Simulation summary

| Crystal | Symmetry | Theory | Remark | Result |
|---|---|---|---|---|
| Pt2CuAl | P4/mmm | r2SCAN+SOC | - | unit-cell volume (4 atoms) 54.90 Å³; volume per atom 13.72 Å³ |
| Cs4La4Bi4SeS | Cmmm | GGA-PBEsol | doubtful: it relaxed to a cell whose proportions differ from the given one's by over 8% | unit-cell volume (28 atoms) 1211 Å³ |
| As2SeTe2 | R-3m | PBE+D3(BJ) | - | unit-cell volume (hexagonal axes) 382.4 Å³; number of formula units Z 3 |
| Hf2GeSiO8 | C2/m | LDA | - | unit-cell volume (24 atoms) 248.2 Å³; volume per atom 10.34 Å³ |
| BaCo2SbAs | I4mm | r²SCAN | doubtful: the cells may be in different spin or electronic states, so their differences needn't come from the stated change | unit-cell volume (10 atoms) 211.7 Å³ |
| Ca3TaO6 | C2/m | r²SCAN | - | unit-cell volume 274.0 Å³; number of atoms in the cell 20; volume per atom 13.70 Å³ |
| Pt2Al3 | P-3m1 | r2SCAN+D3(BJ) | - | unit-cell volume (Z = 1) 78.62 Å³ |
| magnesium mercury zinc telluride MgHg2ZnTe4 | R3m | r2SCAN+rVV10+SOC | - | unit-cell volume (hexagonal axes, 24 atoms) 781.2 Å³ |